Computed values

We ran HSE12 on Ag2CdSe3SnTe (Cm) and found that its computed band gap is 0.99 eV.
We ran r2SCAN on Bi5Rh2O12 (C2/m) and found that its states at the Fermi level is 0.26 per eV per atom.